Within DFT-r2SCAN, magnesium rhodium tin germanide (Mg2Rh4SnGe) [P4/mmm] is found to have an interband ε2 at 0.5 eV of 20, an interband ε2 at 0.75 eV of 25, an interband ε2 at 1 eV of 23, an interband ε2 at 1.25 eV of 21, an interband ε2 at 1.5 eV of 18 and an interband ε2 at 2 eV of 15.
the Cu-Au-Zn-In compound Cu2Au4ZnIn [R-3m] was studied in DFT-r2SCAN, where its interband ε2 at 3 eV equals 11 and its interband ε2 at 5 eV equals 5.3.
titanium palladium antimonide (TiPd6Sb) [P4/mmm] was studied in DFT-r2SCAN, where its interband ε2 at 3 eV equals 16 and its interband ε2 at 5 eV equals 7.2.
YZn11Si [C2/m] was studied in DFT-r2SCAN, where its interband ε2 at 3 eV equals 19 and its interband ε2 at 5 eV equals 4.5.
zirconium palladium carbide (Zr2PdC) [Cmcm] was studied in DFT-r2SCAN, where its interband ε2 at 3 eV equals 13 and its interband ε2 at 5 eV equals 10.
Within DFT-r2SCAN, the Ba-Sr-Ca-Pd compound BaSr2CaPd [P4/mmm] is found to have an interband ε2 at 0.5 eV of 39, an interband ε2 at 0.75 eV of 29, an interband ε2 at 1 eV of 21, an interband ε2 at 1.25 eV of 18, an interband ε2 at 1.5 eV of 13 and an interband ε2 at 2 eV of 7.8.
the Rh-Zn-Ga compound RhZn2Ga [P63/mmc] was studied in DFT-r2SCAN, where its interband ε2 at 3 eV equals 11 and its interband ε2 at 5 eV equals 7.2.
Cu2AuGa [P4/mmm] was studied in DFT-r2SCAN, where its interband ε2 at 3 eV equals 8.9 and its interband ε2 at 5 eV equals 5.9.
Within DFT-r2SCAN, La2Ni2Zn [P4/mbm] is found to have an interband ε2 at 3 eV of 10 and an interband ε2 at 5 eV of 6.6.
Within DFT-r2SCAN, barium iridium palladium antimonide (Ba2Ir3PdSb4) [P-4m2] is found to have an interband ε2 at 3 eV of 7.2 and an interband ε2 at 5 eV of 8.1.
Zr2PTe [P63/mmc] was studied in DFT-r2SCAN, where its interband ε2 at 3 eV equals 9.8 and its interband ε2 at 5 eV equals 11.
Within DFT-r2SCAN, the La-Y-Ru compound LaY2Ru2 [P4/mbm] is found to have an interband ε2 at 3 eV of 20 and an interband ε2 at 5 eV of 6.0.
Fe5Ga2Al [I4/mmm] was studied in DFT-r2SCAN, where its interband ε2 at 0.5 eV equals 42, its interband ε2 at 0.75 eV equals 29, its interband ε2 at 1 eV equals 23, its interband ε2 at 1.25 eV equals 17, its interband ε2 at 1.5 eV equals 15 and its interband ε2 at 2 eV equals 15.
Sc2PtZn3 [Fmmm] was studied in DFT-r2SCAN, where its interband ε2 at 0.5 eV equals 69, its interband ε2 at 0.75 eV equals 54, its interband ε2 at 1 eV equals 36, its interband ε2 at 1.25 eV equals 25, its interband ε2 at 1.5 eV equals 19 and its interband ε2 at 2 eV equals 14.
Within DFT-r2SCAN, Ni7SbAs2 [I4/mmm] is found to have an interband ε2 at 0.5 eV of 68, an interband ε2 at 0.75 eV of 46, an interband ε2 at 1 eV of 30, an interband ε2 at 1.25 eV of 26, an interband ε2 at 1.5 eV of 21 and an interband ε2 at 2 eV of 16.
Ba3Sr2Pt2 [C2/m] was studied in DFT-r2SCAN, where its interband ε2 at 3 eV equals 5.9 and its interband ε2 at 5 eV equals 3.5.